* Zr2MoIn (P4/mmm), partner: GaN(10-10), face: (1 1 0): r²SCAN+rVV10 with HSE06's edges n-type Schottky barrier height on GaN(10−10) (r2SCAN+rVV10 with HSE06 band edges) 1.55 eV, p-type Schottky barrier height on GaN(10−10) (r2SCAN+rVV10 with HSE06 band edges) 1.70 eV